r2SCAN run on In2Mg (C2/m) finished: V/N = 24.2 Å3/atom
r2SCAN run on AlCsO10Th2Ti2 (P21/c) finished: V/N = 13.8 Å3/atom